Computed values

TaNb12Au3 (Pmmm) / r2SCAN / Ta 5d projected DOS at the Fermi level (states/eV per Ta atom) 0.73 / Nb 4d projected DOS at the Fermi level (states/eV per Nb atom) 1.17 / Au 5d projected DOS at the Fermi level (states/eV per Au atom) 0.25
Sc2Ir5Sb (Pbam) / r2SCAN / Sc 3d projected DOS at the Fermi level (states/eV per Sc atom) 0.11 / Ir 5d projected DOS at the Fermi level (states/eV per Ir atom) 0.59 / Sb 5s projected DOS at the Fermi level (states/eV per Sb atom) 0.016 / Sb 5p projected DOS at the Fermi level (states/eV per Sb atom) 0.11
Zr3CN2 (P-3m1) / r2SCAN / Zr 4d projected DOS at the Fermi level (states/eV per Zr atom) 0.46 / C 2p projected DOS at the Fermi level (states/eV per C atom) 0.13 / N 2p projected DOS at the Fermi level (states/eV per N atom) 0.11
Li3N-type Na3N / r2SCAN / N 2p projected DOS at the Fermi level (states/eV per N atom) 0.19
Ca6IrAg5 (Cmmm) / r2SCAN / Ca 3d projected DOS at the Fermi level (states/eV per Ca atom) 0.65 / Ir 5d projected DOS at the Fermi level (states/eV per Ir atom) 0.25 / Ag 4d projected DOS at the Fermi level (states/eV per Ag atom) 0.025
ZrTeS (P3m1) / r2SCAN+rVV10 / Zr 4d projected DOS at the Fermi level (states/eV per Zr atom) 0.090 / Te 5s projected DOS at the Fermi level (states/eV per Te atom) 0.001 / Te 5p projected DOS at the Fermi level (states/eV per Te atom) 0.012 / S 3p projected DOS at the Fermi level (states/eV per S atom) 0.023
A15 Nb3Sn (Pm-3n) / r2SCAN / Nb 4d projected DOS at the Fermi level (states/eV per Nb atom) 1.56 / Sn 5s projected DOS at the Fermi level (states/eV per Sn atom) 0.034 / Sn 5p projected DOS at the Fermi level (states/eV per Sn atom) 0.36
Mg2Co3Zn (R-3m) / r2SCAN / Co 3d projected DOS at the Fermi level (states/eV per Co atom) 0.65 / Zn 3d projected DOS at the Fermi level (states/eV per Zn atom) 0.010
Hf3Pt12Al (P4/mmm) / r2SCAN / Hf 5d projected DOS at the Fermi level (states/eV per Hf atom) 0.059 / Pt 5d projected DOS at the Fermi level (states/eV per Pt atom) 0.33 / Al 3p projected DOS at the Fermi level (states/eV per Al atom) 0.072
La4Rh2In5 (P2/m) / r2SCAN / La 5d projected DOS at the Fermi level (states/eV per La atom) 0.59 / La 4f projected DOS at the Fermi level (states/eV per La atom) 0.087 / Rh 4d projected DOS at the Fermi level (states/eV per Rh atom) 0.28 / In 5s projected DOS at the Fermi level (states/eV per In atom) 0.047 / In 5p projected DOS at the Fermi level (states/eV per In atom) 0.51
Ti6Mn5Rh (Immm) / r2SCAN / Ti 3d projected DOS at the Fermi level (states/eV per Ti atom) 0.41 / Mn 3d projected DOS at the Fermi level (states/eV per Mn atom) 0.78 / Rh 4d projected DOS at the Fermi level (states/eV per Rh atom) 0.15
Ti8S3 (C2/m) / r2SCAN / Ti 3d projected DOS at the Fermi level (states/eV per Ti atom) 0.93 / S 3p projected DOS at the Fermi level (states/eV per S atom) 0.041
Sr2Au2Ga (C2/c) / r2SCAN / Sr 4d projected DOS at the Fermi level (states/eV per Sr atom) 0.60 / Au 5d projected DOS at the Fermi level (states/eV per Au atom) 0.11 / Ga 4s projected DOS at the Fermi level (states/eV per Ga atom) 0.034 / Ga 4p projected DOS at the Fermi level (states/eV per Ga atom) 1.18
La2ScZrO (P4/mmm) / r2SCAN / La 5d projected DOS at the Fermi level (states/eV per La atom) 0.35 / La 4f projected DOS at the Fermi level (states/eV per La atom) 0.054 / Sc 3d projected DOS at the Fermi level (states/eV per Sc atom) 0.22 / Zr 4d projected DOS at the Fermi level (states/eV per Zr atom) 0.53 / O 2p projected DOS at the Fermi level (states/eV per O atom) 0.004
W7Mo (Im-3m) / r2SCAN / W 5d projected DOS at the Fermi level (states/eV per W atom) 0.32 / Mo 4d projected DOS at the Fermi level (states/eV per Mo atom) 0.41
LaMg2Au4Zn (R-3m) / r2SCAN / La 5d projected DOS at the Fermi level (states/eV per La atom) 1.22 / La 4f projected DOS at the Fermi level (states/eV per La atom) 0.088 / Au 5d projected DOS at the Fermi level (states/eV per Au atom) 0.075 / Zn 3d projected DOS at the Fermi level (states/eV per Zn atom) 0.005
LaRu2CP (Cmcm) / r2SCAN / La 5d projected DOS at the Fermi level (states/eV per La atom) 0.24 / La 4f projected DOS at the Fermi level (states/eV per La atom) 0.044 / Ru 4d projected DOS at the Fermi level (states/eV per Ru atom) 0.50 / C 2p projected DOS at the Fermi level (states/eV per C atom) 0.11 / P 3p projected DOS at the Fermi level (states/eV per P atom) 0.11
Nb2MoSe2S4 (Cm) / r2SCAN+rVV10 / Nb 4d projected DOS at the Fermi level (states/eV per Nb atom) 0.63 / Mo 4d projected DOS at the Fermi level (states/eV per Mo atom) 0.16 / Se 4p projected DOS at the Fermi level (states/eV per Se atom) 0.035 / S 3p projected DOS at the Fermi level (states/eV per S atom) 0.082
BaAu12Ga6 (R-3m) / r2SCAN / Ba 5d projected DOS at the Fermi level (states/eV per Ba atom) 0.46 / Au 5d projected DOS at the Fermi level (states/eV per Au atom) 0.10 / Ga 4s projected DOS at the Fermi level (states/eV per Ga atom) 0.084 / Ga 4p projected DOS at the Fermi level (states/eV per Ga atom) 0.37
Hf4AuZnN2 (P-6m2) / r2SCAN / Hf 5d projected DOS at the Fermi level (states/eV per Hf atom) 0.64 / Au 5d projected DOS at the Fermi level (states/eV per Au atom) 0.10 / Zn 3d projected DOS at the Fermi level (states/eV per Zn atom) 0.031 / N 2p projected DOS at the Fermi level (states/eV per N atom) 0.088